Task: estimate the r²SCAN+SOC result for conduction electrons in Cu2HgSnS4 (I-42m) (remark: The undoped crystal's own electrons and holes change the coefficient by 10 μV/K or more up to 10¹⁸ per cm³ at 300 K, up to 10¹⁹ at 600 K and up to 10¹⁹ at 900 K, and the second set's often at heavier doping and lower temperature too. Those values hang on the gap, and on giving electrons and holes the same relaxation time. r2SCAN usually makes a gap too narrow. HSE06 gives these bands a gap of 0.70 eV).
Answer: S (900 K, doping 1e+18 cm⁻³) -48 uV/K, S (900 K, doping 1e+19 cm⁻³) -68 uV/K and S (900 K, doping 1e+20 cm⁻³) -99 uV/K